Calculated properties

HSE06+SOC predicts that hole transport in As2TeSe2 [C2/m, No. 12] has a highest power factor over relaxation time (300 K) of 10 ×10¹⁰ W/(m K² s), a highest power factor over relaxation time (600 K) of 25 ×10¹⁰ W/(m K² s) and a highest power factor over relaxation time (900 K) of 40 ×10¹⁰ W/(m K² s).
r²SCAN+SOC predicts that holes in ZrPdSi [Pnma] (remark: The undoped crystal's own electrons and holes change the coefficient by 10 μV/K or more up to 10²¹ per cm³ at 300 K, up to 10²¹ at 600 K and up to 10²¹ at 900 K, and the second set's often at heavier doping and lower temperature too. Those values, of which some even have their sign reversed, hang on the overlap, and on giving electrons and holes the same relaxation time. HSE06 gives these bands no gap) has a highest power factor over relaxation time (300 K) of 12 ×10¹⁰ W/(m K² s), a highest power factor over relaxation time (600 K) of 17 ×10¹⁰ W/(m K² s) and a highest power factor over relaxation time (900 K) of 11 ×10¹⁰ W/(m K² s).